DFT results

Q: What does PET-OMat-S (machine-learned potential) give for Cu2Al [I41/amd]?
A: The unit cell volume (24 atoms) is 305.0 Å³ and the volume per atom is 12.71 Å³.